Calculated properties

With DFT-r2SCAN, we obtain for thorium titanate (ThTi2O6) (C2/m) a me* along b of 1.4 m_0, a conduction-band effective mass 19° off the bc-plane normal of 1.8 m_0 and an electron mass 19° off the c-axis of 40 m_0.
Calculations on Mn2O5P (Pnnm) with r2SCAN+U yield an electron effective mass along [001] of 2.6 m_0, an electron effective mass me* along the a direction of 4.3 m_0 and a me* along b of 35 m_0.